Calculated properties

* Al2Te5 in I4/m, tetragonal, gap: HSE06, wavelength: 280, period: 100, width: 30, height: 150: Meep, on r²SCAN+rVV10 with the gap of HSE06 wire-grid extinction ratio (ER) at λ = 280 nm 28.9 dB, TM transmittance of the wire-grid polarizer at 280 nm 51 %